First-principles data

wurtzite LaN (P63mc) by r²SCAN → unit cell volume (Z = 2) 87.66 Å³
TiAg intermetallic (No. 129) by GGA-PBEsol → unit cell volume (Z = 2) 65.63 Å³
HP1-silicon disulfide (No. 14) by r2SCAN+D3(BJ) → unit cell volume (Z = 4) 273.8 Å³, volume per atom 22.81 Å³
LaP3O8 (No. 8) by GGA-PBEsol → unit cell volume (24 atoms) 291.9 Å³